* tetragonal TaV$_4$Mo$_3$ [No. 123]: HSE calculated energy band gap 0.00 eV
* triclinic Dy$_2$CuGe$_4$O$_{12}$ [No. 2], copper diffusion via vacancies, ion charge: 2, path: the easiest: HSE06 on a learned potential's paths E$_{mig}$ 1.87 eV
* CdS [P63mc]: Boltzmann equation in the hybrid HSE06 κ$_C$/(κ$_P$ + κ$_C$) at 300 K (phonon BTE, HSE06) 2.96 %, highest-to-lowest directional ratio of lattice thermal conductivity κ$_l$ at 300 K obtained by solving the BTE with HSE06 1.17, κ$_L$ along the lowest-κ$_L$ direction (HSE06, 300 K) 11.2 W m-1 K-1, HSE06-BTE average phonon linewidth normalized by frequency at 300 K 0.68 %, HSE06-BTE ⟨κ$_l$⟩ at 300 K 12.50 W m-1 K-1; vs experiment: CdS (phase not stated): thermal conductivity 0.16 W/(cm K) (300 K, lattice part)
* tetragonal MoRh$_5$Ga$_4$ [No. 123]: r²SCAN average interband ε₂ between 800 and 2500 nm 34